DFT results

Q: What does MS-PBEl give for LaNiO$_{4}$ [P$\bar{1}$]?
A: The DOS near E$_{F}$ (about ±0.2 eV) is 0.263 states/eV per atom, the spin polarization near E$_{F}$ is -82.15 % and the largest local magnetic moment (spin contribution) is 0.730 μB.

Q: What does r2SCAN+rVV10 with HSE06 band edges give for Pnma SrTa$_{2}$O$_{6}$(001) contacted by Cmcm ZrGe$_{2}$(010) (remark: this method failed a lab check: a barrier's change between two metals on one substrate)?
A: The n-type Schottky barrier height is 0.25 eV and the p-type Schottky barrier height is 4.55 eV.